trigonal tellurium disulfide (P3̄m1); optB86b-vdW; total magnetic moment per formula unit: 0.00 μB
trigonal CsLiCuBi (P3̄m1); r²SCAN+rVV10 (remark: the magnetic order is undecided); net moment: 0.2 μB/formula unit
monoclinic K₃Bi₂ (C2/c); r²SCAN+rVV10; net moment per formula unit: 0.00 μB
monoclinic VB₂F₈ (C2/m); DFT (r2SCAN); net moment m per formula unit: 3.00 μB
rhombohedral Ti₆Mo₂Ge (R3̄); DFT (r2SCAN) (remark: the magnetic order is undecided); net moment per formula unit: 3.03 μB
rhombohedral Sr₃Sc₂O₆ (R3̄c); DFT (r2SCAN); net magnetic moment: 0.00 μB per formula unit
Zr3Cd3N (Fd-3m); r²SCAN+rVV10; net magnetic moment: 0.00 μB per formula unit
orthorhombic CaCuO₂ (Cmcm); rev-vdW-DF2; net moment: 0.00 μB/formula unit
rhombohedral Mg₈FeIr₇F₄₈ (R3̄); DFT (r2SCAN) (remark: the magnetic order is undecided); magnetic moment: 3.00 μB/formula unit
K2SiC23N(PF6)F6 (Pm); r²SCAN+rVV10; net magnetic moment: 0.00 μB/formula unit
Ga2CrTeO8 (Cmmm); PBEsol+U (remark: another spin order may be lower); magnetic moment per formula unit: 2.00 μB
rhombohedral MgMnSSe (R3m); DFT (r2SCAN) (remark: not the ground state); net magnetic moment: 5.0 μB per formula unit
monoclinic tin(II) bromide (P2₁/m); r²SCAN+rVV10; net magnetic moment: 0.00 μB per formula unit
cubic Fe₉Se₇S (F4̄3m); hybrid DFT (HSE06) (remark: doubtful; another spin order may be lower); total magnetic moment per formula unit: 24.10 μB
cubic perovskite lanthanum chromite; r²SCAN+U; magnetic moment per formula unit: 0.00 μB
cubic SrLaV₂O₆ (Fm3̄m); DFT (r2SCAN); magnetic moment per formula unit: 0.00 μB
tetragonal CoCuIn₂ (P4/mmm); DFT-PBEsol (remark: not the ground state); total magnetic moment: 0.64 μB/formula unit
triclinic AgMnAs₂O₇ (P1); hybrid DFT (HSE06); magnetic moment: 0.00 μB per formula unit
Te2O5 (P21); DFT (r2SCAN); magnetic moment: 0.00 μB per formula unit
triclinic Ag₂Cr₃O₁₀ (P1); r²SCAN+U; total spin moment: 0.00 μB/formula unit
orthorhombic lithium metagermanate (Imm2); DFT (r2SCAN); net magnetic moment: 0.00 μB per formula unit
Pb6As2S11 (P-3); r²SCAN+rVV10; magnetic moment per formula unit: 0.00 μB
SrPdNi4 (P-6m2); optB88-vdW (remark: another spin order may be lower); total spin moment: 1.84 μB/formula unit
monoclinic AgMnSe₂ (Pm); DFT (r2SCAN); magnetic moment: 0.00 μB/formula unit